Calculated properties

ScAuAg (P4/nmm)
functional: GGA-PBEsol
unit-cell volume: 107.8 Å³
number of atoms in the cell: 6

Nb2VMo (C2)
functional: GGA-PBEsol
cell volume V: 126.7 Å³
number of atoms in the cell: 8

Ba3Sr4O7 (R-3m)
functional: r2SCAN meta-GGA
cell volume V (hexagonal axes): 792.1 Å³
number of atoms in the cell: 42
volume per atom: 18.86 Å³

L12 MnNi3
functional: r2SCAN meta-GGA
cell volume V (Z = 1): 44.68 Å³
volume per atom: 11.17 Å³

BaFeSbO6 (P312)
functional: r2SCAN meta-GGA
volume of the unit cell (Z = 1): 131.7 Å³
volume per atom: 14.63 Å³

Y4Mg7Ge6 (C2/m)
functional: r2SCAN meta-GGA
volume of the unit cell (34 atoms): 738.8 Å³

Pt3TeSSe4 (Cm)
functional: rev-vdW-DF2
unit cell volume: 383.4 Å³
number of formula units Z: 2

RuIrO5 (Pmn21)
functional: r2SCAN+rVV10
unit cell volume (Z = 6): 472.9 Å³